We ran DFT (r2SCAN) on YHf5N4 (space group C2/m, #12) and found that its unit cell volume (Z = 2) is 290.4 Å³.